With r2SCAN, we obtain for SrRh₂Bi₂ intermetallic (P2₁/m) a formation energy of -0.47 eV per atom.
Calculations on MoRu₂Co intermetallic (P4/mmm) with HSE06 (remark: doubtful: it includes the strain energy of another functional's geometry) yield a formation energy of 0.20 eV per atom.
Calculations on InPS₃ (Immm) with vdW-DF3-opt1 yield a formation energy of -0.36 eV per atom.
Calculations on Bi₃Te₂Se (P3̄m1) with r²SCAN+rVV10 yield a formation energy of -0.28 eV per atom.